Calculated properties

Crystal  Space group  Method  Remark  Result
Sn5Pd3Y2  Cmc21  r2SCAN meta-GGA  -  volume of the conventional unit cell (Z = 4) 880.0 Å³
MnO  P63mc  r2SCAN+U  -  volume of the conventional unit cell (20 atoms) 267.2 Å³
CdI2-type titanium dibromide  -  rev-vdW-DF2  -  volume of the conventional unit cell (3 atoms) 73.14 Å³; volume per atom 24.38 Å³
ZnMnGe  P4/nmm  DFT (PBEsol)  not the ground state  volume of the conventional unit cell (Z = 2) 84.46 Å³
Rb2MgSiO4  I-42m  DFT (PBEsol)  -  volume of the conventional unit cell 249.8 Å³; number of atoms in the cell 16; volume per atom 15.61 Å³
TiGeO4  I-4  MACE-MPA-0 (machine-learned potential)  -  volume of the conventional unit cell 248.8 Å³; number of formula units Z 2
Mo4W  C2/m  DFT (PBEsol)  -  volume of the conventional unit cell 154.2 Å³; number of formula units Z 2; volume per atom 15.42 Å³
NiKAsO4  R-3  DFT (PBE)  -  volume of the conventional unit cell (hexagonal axes, 42 atoms) 638.4 Å³